Simulation summary

- CuGdO2 in R-3m: DFT (r2SCAN) net magnetic moment 0.00 μB/formula unit
- CaSr4Cl10 in Immm: DFT (r2SCAN) net magnetisation 0.00 μB per formula unit
- Zn2SrO3 in Pnma: DFT (r2SCAN) magnetic moment 0.00 μB per formula unit
- Ti6N7 in Cm: DFT (r2SCAN) total magnetic moment 0.00 μB/formula unit
- Al2CuCr3C in Fd-3m: DFT-PBE (remark: another spin order may be lower) net magnetic moment 3.47 μB/formula unit
- H3O5KS in Cc: r2SCAN+rVV10 magnetic moment per formula unit 0.00 μB
- VKCl2F2 in P4/mbm: r2SCAN+U magnetic moment per formula unit 0.00 μB
- Co6LiB4 in P-6m2: DFT-PBEsol total spin moment 0.01 μB per formula unit
- Sr2CoIr2 in Immm: DFT (r2SCAN) magnetic moment 0.00 μB/formula unit
- Pd3Rh3Hf2 in Pmmm: DFT (r2SCAN) magnetic moment per formula unit 1.0 μB
- Zn9Mo in R-3m: DFT (r2SCAN) total spin moment 0.00 μB per formula unit
- Ba2OI2 in Ibam: r2SCAN+rVV10 magnetic moment 0.00 μB per formula unit
- Au3HSe2O8 in P-1: DFT (r2SCAN) magnetic moment per formula unit 0.00 μB
- SnV6As in Pm-3: DFT (r2SCAN) magnetic moment 0.00 μB per formula unit
- Fe2Mg3H14 in Pm: DFT (r2SCAN) net moment per formula unit 0.00 μB
- Ru2HfSi2 in I4/mmm: DFT (r2SCAN) total spin moment per formula unit 0.00 μB
- NbRh3Ba4O12 in R-3m: DFT (r2SCAN) net moment per formula unit 0.00 μB
- SnMnS2 in P-3m1: r2SCAN+rVV10 net moment per formula unit 0.00 μB
- VGaLiS4 in Imma: DFT-PBE (remark: another spin order may be lower) magnetic moment 1.00 μB/formula unit
- GdPtHgCd in F-43m: LDA+U (remark: another spin order may be lower) magnetic moment per formula unit 7.26 μB
- Cd2P3I in C2/c: r2SCAN+D4 total magnetic moment per formula unit 0.00 μB
- montroseite vanadium(III) oxyhydroxide: r2SCAN+U net moment 2.0 μB/formula unit
- K2MgMnF6 in P4/mmm: r2SCAN+U magnetic moment 0.00 μB per formula unit
- CoRu3Ta4 in I4/mmm: DFT-PBEsol (remark: another spin order may be lower) total magnetization per formula unit 1.12 Bohr magnetons
- vacancy-ordered double perovskite cesium hexachlororuthenate in Fm-3m: DFT-PBE total spin moment 2.00 μB/formula unit
- In3CuSe5 in Pm: r2SCAN+rVV10 magnetic moment 0.00 μB/formula unit
- LaSeS5 in P1: r2SCAN+rVV10 net magnetisation 0.00 μB per formula unit
- TlBiSe2 (thallium bismuth selenide) in R-3m: optB86b-vdW magnetic moment per formula unit 0.00 μB
- Cu6Gd2P5 in I4/mmm: PBE+U net moment 14.13 μB/formula unit
- ZrCaGeO5 in P-1: PBE0 total spin moment 0.00 μB/formula unit
- Ni2Fe3 in R-3m: DFT-PBE net moment per formula unit 9.34 μB
- K2FeBr4 in P-1: r2SCAN+U+rVV10 magnetic moment 0.00 μB/formula unit